When MoFeP in Pnma, orthorhombic is calculated with MACE-MPA-0 (machine-learned potential), the cell volume (12 atoms) is 144.1 Å³. We ran r²SCAN on LaAuSb₂ in P4/nmm, tetragonal and found that its cell volume is 211.8 Å³, its number of atoms in the cell is 8 and its volume per atom is 26.48 Å³. We ran MACE-MPA-0 (machine-learned potential) on Hf₅C₂N₃ in R3̄m, rhombohedral and found that its volume of the unit cell (hexagonal axes, Z = 3) is 357.6 Å³ and its volume per atom is 11.92 Å³. When In4SnTeBr4 in P-4m2 is calculated with HSEsol, the cell volume V (10 atoms) is 310.3 Å³. We ran r²SCAN on LuNaSSe in R-3m and found that its unit cell volume (hexagonal axes) is 567.3 Å³ and its number of formula units Z is 6. When Hf₄Ru₃Zn in P4/mmm, tetragonal is calculated with r²SCAN, the unit cell volume (8 atoms) is 136.5 Å³. When CuC₂H₄SI in P4/n, tetragonal is calculated with r2SCAN+rVV10, the volume of the unit cell (Z = 8) is 1000 Å³ and the volume per atom is 13.89 Å³. When NiCuAs₂ in P3̄m1, trigonal is calculated with GAM, the unit cell volume is 63.96 Å³ and the number of formula units Z is 1.